At the r2SCAN meta-GGA level, Ag2ScVS4 (C2/m) shows a unit cell volume (16 atoms) of 340.2 Å³ and a volume per atom of 21.26 Å³. At the HSE06 hybrid DFT level, Y6MoO12 (R-3) shows a unit-cell volume (hexagonal axes) of 762.9 Å³ and a number of formula units Z of 3. At the HSE06 hybrid DFT level, CsSrBr3 (R-3) shows a unit cell volume (hexagonal axes, 30 atoms) of 1375 Å³ and a volume per atom of 45.84 Å³. According to HSE06+D3(BJ), Nb<sub>3</sub>Ta<sub>3</sub>S<sub>4</sub> (No. 38) (remark: doubtful: it relaxed to a cell whose proportions differ from the given one's by over 8%) has a unit cell volume (20 atoms) of 308.4 Å³. At the DFT (PBEsol) level, ZnGeN<sub>2</sub> (No. 166) shows a cell volume V (hexagonal axes, Z = 3) of 114.1 Å³ and a volume per atom of 9.508 Å³. At the r2SCAN+rVV10 level, In<sub>2</sub>ZnS<sub>4</sub> (No. 11) shows a conventional cell volume (Z = 2) of 320.0 Å³ and a volume per atom of 22.86 Å³. According to PET-OMAD-S (machine-learned potential), Mg<sub>4</sub>SSe<sub>3</sub> (No. 221) has a volume of the unit cell of 156.2 Å³ and a number of formula units Z of 1. At the DFT (PBEsol) level, Ni2Ag2Cu3Al3 (Cm) shows a unit cell volume of 273.3 Å³ and a number of atoms in the cell of 20. According to DFT (PBEsol), CaGa3Al (I4mm) has a unit cell volume (Z = 2) of 199.0 Å³. According to r2SCAN meta-GGA, PbZn<sub>2</sub>SiAs<sub>4</sub> (No. 82) has a unit cell volume (16 atoms) of 383.2 Å³. At the r2SCAN+rVV10 level, InSb<sub>2</sub>Se (No. 123) shows a conventional cell volume of 107.8 Å³ and a number of atoms in the cell of 4. At the DFT (PBEsol) level, WSi<sub>2</sub> (No. 123) shows a unit cell volume (3 atoms) of 47.09 Å³. At the r2SCAN meta-GGA level, CoPN<sub>2</sub> (No. 43) shows a unit-cell volume (32 atoms) of 303.0 Å³. According to r2SCAN0, ZrHf<sub>7</sub>O<sub>16</sub> (No. 225) has a unit-cell volume (96 atoms) of 1024 Å³ and a volume per atom of 10.67 Å³. According to DFT (PBEsol), CdSiAs<sub>2</sub> (No. 115) has a unit cell volume (4 atoms) of 95.51 Å³ and a volume per atom of 23.88 Å³. At the rigid-ion Morse (force field) level, SnZrO<sub>4</sub> (No. 109) shows a unit-cell volume of 297.7 Å³ and a number of atoms in the cell of 24. At the PET-MAD-S 1.6 (machine-learned potential) level, Al<sub>3</sub>PAs<sub>2</sub> (No. 156) shows a unit-cell volume (Z = 1) of 132.6 Å³ and a volume per atom of 22.10 Å³. At the rev-vdW-DF2 level, tetragonal zircon VBiO<sub>4</sub> shows a volume of the conventional unit cell (24 atoms) of 348.0 Å³. According to DFT-LDA, 4H-ZnS (P63mc) has a volume of the conventional unit cell of 149.7 Å³ and a number of formula units Z of 4. At the PET-MAD-S 1.6 (machine-learned potential) level, In<sub>6</sub>NI<sub>3</sub> (No. 225) shows a volume of the unit cell of 1527 Å³, a number of atoms in the cell of 40 and a volume per atom of 38.18 Å³. According to r2SCAN meta-GGA, Ag<sub>2</sub>BaGeS<sub>4</sub> (No. 121) has a cell volume V of 379.5 Å³ and a number of formula units Z of 2. At the AM05 level, fluorite-type HgF<sub>2</sub> shows a unit cell volume (Z = 4) of 172.2 Å³ and a volume per atom of 14.35 Å³. At the HSE06 hybrid DFT level, MgCaS<sub>2</sub> (No. 166) shows a conventional cell volume (hexagonal axes, 12 atoms) of 243.0 Å³ and a volume per atom of 20.25 Å³. At the PET-MAD-S 1.6+D3(BJ) (machine-learned potential) level, KCuH2 (I-42d) shows a conventional cell volume (Z = 4) of 206.8 Å³.